First-principles data

HSE06 predicts that cerium uranium sulfide (Ce₂US₅) (Pnma, No. 62) has a calculated least direct gap of 1.49 eV.